Calculated properties

At the r²SCAN level, LaScHfIr2 (space group I-4m2) shows a bare plasma frequency ωpl of 2.65 eV, an RMS Fermi velocity of 2.90 ×10⁵ m/s, a ρλ of 21.9 ×10⁻¹⁶ Ω m², a minimum plasma energy ħω_p of 2.31 eV, a plasma frequency along the direction where it is highest of 2.81 eV and a resistivity–mean free path product along the best axis of 19.5 ×10⁻¹⁶ Ω m².
At the r²SCAN level, Cr3C2 (100) (space group Pnma, no. 62) (Cr-terminated, with C beneath) shows a WF of 3.83 eV.
According to r²SCAN+DMFT at 600 K with a fixed double counting, PbFe5Y12 (space group Immm, no. 71) (double counting: fixed, bands: r2scan, kelvin: 600) has a minimum of the magnetic-ion character at the VBM and at the CBM (DMFT, 0 if gapless or if the gap is set by a wide band) of 0.00 %.
According to r²SCAN+rVV10, C16H10N4O5 (space group C2/c, no. 15) has an enthalpy of formation of -0.25 eV/atom.
According to r²SCAN, Mo2MgSi2 (001) (space group P4/mbm, no. 127) (terminated by half a layer of MgSi2, with 2 Mo beneath) has a WF of 4.33 eV.
According to r²SCAN, ordered Sr0.5Ca0.5Cu2 (space group Immm, no. 71) has a R(450 nm) of 50 %, a R(550 nm) of 55 %, a R(633 nm) of 55 % and a R(650 nm) of 57 %.
According to r²SCAN+rVV10, NbAgCs2S4 (space group Fddd, no. 70) has an elastic stiffness constant C44 of 3.7 GPa, an elastic stiffness constant C55 of 3.4 GPa and an elastic stiffness constant C66 of 13.1 GPa.
According to r²SCAN, ScU2B6C3 (space group P6/mmm, no. 191) has a colour parameter L* of 74, an a* of 0.00, a yellowness (b*) of 2 and a chroma C* of 2.